Calculated properties

## rock-salt PbSe (Fm-3m), +3% uniaxial strain along [001]
DFT (PBEsol) results
remark: doubtful: the gap is so narrow that the bands may be inverted
electron effective mass: 0.11 m_e
observed: unstrained PbSe (Fm-3m): electron mass 0.07 m_e (300 K)

## rock-salt CaO (Fm-3m), +1.2% biaxial strain in the (001) plane
DFT (PBE) results
electron effective mass: 0.59 m_e
observed: unstrained CaO (phase not stated): electron mass 0.5 m_e (700 K, Hall mobility)

## sodium cobalt tin oxide (Na₂CoSnO₄) (C2/m)
DFT (r2SCAN) results
electron effective mass: 0.36 m_e

## monoclinic zinc orthoborate
DFT (r2SCAN) results
electron effective mass: 0.45 m_e

## CaCP₂ (R3̄m)
DFT (PBEsol) results
remark: doubtful
electron effective mass: 0.23 m_e

## NbTaNaKO₆ (Pmmm)
DFT (PBE) results
electron effective mass: 0.40 m_e

## cubic tungsten trioxide
DFT (PBEsol) results
remark: doubtful
electron effective mass: 0.23 m_e
observed: WO3 (P21/c): electron mass 0.9 m_e (298 K, approximate value)

## cristobalite-type boron arsenate, at 10 gigapascals
DFT (PBEsol) results
electron effective mass: 0.61 m_e